DFT results

crystal  symmetry  functional  result
rhombohedral Cd2Mg3S3Se2  R3m  GGA-PBEsol  unit-cell volume (hexagonal axes) 743.5 Å³; number of formula units Z 3
cubic CaPtGe  P213  r2SCAN meta-GGA  unit cell volume (Z = 4) 269.4 Å³; volume per atom 22.45 Å³
rhombohedral HfNb2WC4  R3m  HSE06 hybrid DFT  volume of the conventional unit cell (hexagonal axes, Z = 3) 266.7 Å³
monoclinic Ge2Sb2Se5  Cm  r2SCAN meta-GGA  volume of the conventional unit cell (Z = 2) 480.5 Å³